{"compound": "NiIrVS4", "space_group": "Imma", "method": "DFT-r2SCAN", "net magnetic moment [μB/formula unit]": 0.34}
{"compound": "beta-Ir₂PrSi₂", "method": "DFT-r2SCAN", "remark": "4f moments left out", "net magnetic moment [μB/formula unit]": 0.00}
{"compound": "tetragonal Rh₂Ti₂La", "space_group": "I4/mmm", "method": "DFT-r2SCAN", "net magnetic moment [μB/formula unit]": 0.00}
{"compound": "full-Heusler GaFeCo₂", "method": "revTPSS", "net magnetic moment [μB/formula unit]": 5.01}
{"compound": "BeAlB3O7", "space_group": "P-43m", "method": "DFT-r2SCAN", "net magnetic moment [μB/formula unit]": 0.00}
{"compound": "orthorhombic SnVW₂S₈", "space_group": "Imm2", "method": "HSE06+D3(BJ)", "remark": "another spin order may be lower", "net magnetic moment [μB/formula unit]": 1.09}
{"compound": "trigonal Ga₂Zn₆Ca₃N₈", "space_group": "P3m1", "method": "DFT-r2SCAN", "net magnetic moment [μB/formula unit]": 0.00}
{"compound": "trigonal Ti₇C", "space_group": "P3m1", "method": "DFT-PBEsol", "net magnetic moment [μB/formula unit]": 0.00}
{"compound": "tetragonal Co₂Mn₂C", "space_group": "P4/mmm", "method": "DFT-PBE", "net magnetic moment [μB/formula unit]": 2.54}
{"compound": "monoclinic Cu₂Ru₂Co₃", "space_group": "C2/m", "method": "DFT-HSE06", "remark": "another spin order may be lower", "net magnetic moment [μB/formula unit]": 7.77}
{"compound": "monoclinic MnFeS₃", "space_group": "P2₁/m", "method": "DFT-HSE06", "remark": "other calculations of this phase find no net moment", "net magnetic moment [μB/formula unit]": 5.17}
{"compound": "trigonal MgAg₄CaS₄", "space_group": "P3̄m1", "method": "DFT-r2SCAN", "net magnetic moment [μB/formula unit]": 0.00}
{"compound": "monoclinic SnFe₅", "space_group": "P2/m", "method": "DFT (LDA)", "remark": "another spin order may be lower", "net magnetic moment [μB/formula unit]": 10.27}
{"compound": "trigonal Nb₂YK₂CsO₈", "space_group": "P3̄", "method": "DFT-r2SCAN", "net magnetic moment [μB/formula unit]": 0.00}
{"compound": "trigonal W₅Ba₇O₂₁", "space_group": "P3̄m1", "method": "r²SCAN+rVV10", "net magnetic moment [μB/formula unit]": 0.00}
{"compound": "orthorhombic Ta₂YB₂", "space_group": "Cmmm", "method": "DFT-r2SCAN", "net magnetic moment [μB/formula unit]": 0.00}
{"compound": "trigonal Ni₂CoO₃", "space_group": "P3̄m1", "method": "DFT-PBE", "remark": "another spin order may be lower", "net magnetic moment [μB/formula unit]": 6.57}
{"compound": "tetragonal PbFeMn₂", "space_group": "P4/mmm", "method": "DFT (LDA)", "remark": "another spin order may be lower", "net magnetic moment [μB/formula unit]": 7.08}
{"compound": "Pt8AlSnGe6", "space_group": "Pm", "method": "DFT-r2SCAN", "net magnetic moment [μB/formula unit]": 0.00}
{"compound": "monoclinic W₈Cu₈BiBa₁₅O₄₈", "space_group": "Pm", "method": "r²SCAN+U", "remark": "the magnetic order is undecided", "net magnetic moment [μB/formula unit]": 7.00}
{"compound": "rhombohedral Al₃Fe₂AgO₈", "space_group": "R3m", "method": "PBE+U", "net magnetic moment [μB/formula unit]": 0.00}
{"compound": "orthorhombic Ni₄Y₂Sr₂O₁₁", "space_group": "Cmmm", "method": "DFT-r2SCAN", "remark": "another spin order may be lower", "net magnetic moment [μB/formula unit]": 4.01}
{"compound": "tetragonal Zn₂SeS", "space_group": "P4̄m2", "method": "r²SCAN+rVV10", "net magnetic moment [μB/formula unit]": 0.00}
{"compound": "orthorhombic MgB₂C₂", "space_group": "Cmce", "method": "r²SCAN+rVV10", "net magnetic moment [μB/formula unit]": 0.00}